DFT results

Q: What does r2SCAN give for orthorhombic WGe₂ (Pnma, No. 62)?
A: The unit cell volume is 188.8 Å³ and the number of atoms in the cell is 12.

Task: estimate the PBEsol+D3(BJ)+SOC result for HfTeCl2 (R3m).
Answer: unit cell volume (hexagonal axes, Z = 3) 252.0 Å³

Task: estimate the PBEsol result for monoclinic Mg₅Cu₂O₇ (C2/m, No. 12).
Answer: unit cell volume (Z = 2) 260.2 Å³

Q: What does r²SCAN+rVV10 give for orthorhombic Y₅GeSi₂ (Cmcm, No. 63)?
A: The unit cell volume is 789.4 Å³, the number of formula units Z is 4 and the volume per atom is 24.67 Å³.

Task: estimate the PBE result for CsCl-type TiZn.
Answer: unit cell volume 31.17 Å³ and number of formula units Z 1

Q: What does BEEF-vdW give for orthorhombic ZrSc₂Ti₃Sn₃ (Amm2, No. 38)?
A: The unit cell volume is 384.2 Å³ and the number of atoms in the cell is 18.

Q: What does PBEsol give for tetragonal Ag₄Sn (I4/m, No. 87)?
A: The unit cell volume (10 atoms) is 178.2 Å³ and the volume per atom is 17.82 Å³.

Task: estimate the r2SCAN result for CrSeCl (I41md).
Answer: unit cell volume (Z = 8) 524.6 Å³

Q: What does PBEsol give for trigonal CaMg₂Sb₂ (P3̄m1, No. 164)?
A: The unit cell volume is 139.3 Å³ and the number of atoms in the cell is 5.

Q: What does SCAN give for C15 YAl₂?
A: The unit cell volume is 484.6 Å³, the number of formula units Z is 8 and the volume per atom is 20.19 Å³.

Task: estimate the MS2 result for MoSi2-type OsAl₂.
Answer: unit cell volume 82.50 Å³ and number of formula units Z 2

Task: estimate the PBEsol result for rhombohedral Pb₄S₃Se (R3̄m, No. 166).
Answer: unit cell volume (hexagonal axes) 630.0 Å³, number of formula units Z 3 and volume per atom 26.25 Å³

Task: estimate the PET-MAD-S 1.6 (machine-learned potential) result for hexagonal BP (P6₃/mmc, No. 194).
Answer: unit cell volume 41.03 Å³ and number of formula units Z 2

Task: estimate the r2SCAN result for MgSn2WO6 (R3) (remark: doubtful).
Answer: unit cell volume (hexagonal axes, Z = 3) 395.2 Å³ and volume per atom 13.17 Å³

Task: estimate the MACE-MPA-0 (machine-learned potential) result for rhombohedral InGaO₃ (R3c, No. 161).
Answer: unit cell volume (hexagonal axes) 342.9 Å³ and number of atoms in the cell 30

Q: What does PBEsol give for rock-salt LiH?
A: The unit cell volume is 63.05 Å³, the number of atoms in the cell is 8 and the volume per atom is 7.881 Å³.